Simulation summary

According to DFT-r2SCAN, Y3O4 in C2/c has a unit cell volume of 878.1 Å³ and a number of atoms in the cell of 56.
According to AM05, Nb2CSb MAX phase in P63/mmc has a cell volume of 124.6 Å³ and a number of atoms in the cell of 8.
According to r2SCAN+D3(BJ), CClN in I4mm has a unit cell volume of 140.3 Å³, a number of atoms in the cell of 6 and a volume per atom of 23.38 Å³.
At the r2SCAN+U level, V3As4O15 in Cm shows a unit cell volume (44 atoms) of 579.9 Å³.
At the DFT-PBE level, Ta3W3Al2C4 in P-3m1 shows a volume of the conventional unit cell of 155.4 Å³ and a number of formula units Z of 1.
According to DFT-r2SCAN, beta-TaRu has a unit cell volume of 31.56 Å³ and a number of formula units Z of 1.
At the r2SCAN+U level, cubic CsFeO2 shows a unit cell volume (32 atoms) of 622.4 Å³.
According to DFT-r2SCAN, KMgAs in F-43m has a unit-cell volume of 310.7 Å³ and a number of formula units Z of 4.
According to DFT-r2SCAN, Ta4CP2N in P-3m1 has a unit cell volume of 107.1 Å³ and a number of atoms in the cell of 8.
At the DFT-PBEsol level, MnMoP2 in P6_3/mmc shows a conventional cell volume of 104.6 Å³, a number of formula units Z of 2 and a volume per atom of 13.08 Å³.
At the DFT-r2SCAN level, Sr2CdO3 in Immm shows a conventional cell volume (Z = 2) of 188.1 Å³.
According to BEEF-vdW, Sc6IrTeSe in P-62c has a unit-cell volume (Z = 2) of 384.9 Å³.
At the SevenNet-0 (machine-learned potential) level, BaB2PbO6 in R-3 shows a volume of the conventional unit cell (hexagonal axes, Z = 3) of 424.8 Å³.
At the r2SCAN+U+rVV10 level, O3-type NaCrO2 shows a cell volume V (hexagonal axes) of 120.7 Å³ and a number of formula units Z of 3.
At the mBEEF level, zinc-blende CdTe in F-43m shows a unit cell volume of 283.3 Å³, a number of formula units Z of 4 and a volume per atom of 35.41 Å³.
At the DFT-r2SCAN level, NaCaLuF6 in P3 shows a conventional cell volume (Z = 1) of 106.6 Å³.
According to DFT-r2SCAN, K3SrAc2O6 in C2/m has a volume of the unit cell (Z = 2) of 468.0 Å³.
According to PET-OMat-S (machine-learned potential), Ta2NbC3 in P-6 has a cell volume V (Z = 1) of 73.94 Å³ and a volume per atom of 12.32 Å³.
At the DFT (LDA) level, Ta3CN2 in R32 shows a conventional cell volume (hexagonal axes) of 190.5 Å³, a number of atoms in the cell of 18 and a volume per atom of 10.58 Å³.
At the DFT-PBE level, MgZn3Te4 in P6_3mc shows a cell volume of 492.2 Å³ and a number of atoms in the cell of 16.
At the r2SCAN+U+rVV10 level, InCrI6 in C2 shows a volume of the conventional unit cell of 591.5 Å³ and a number of atoms in the cell of 16.
According to DFT (LDA), BaZn2PAs in P3m1 has a volume of the conventional unit cell (5 atoms) of 108.3 Å³.
At the MACE-MPA-0 (machine-learned potential) level, Y4AgZn in P4/mmm shows a cell volume V of 162.7 Å³ and a number of formula units Z of 1.
According to DFT-r2SCAN, RhHgCd in Pmmm has a unit cell volume (Z = 1) of 62.79 Å³.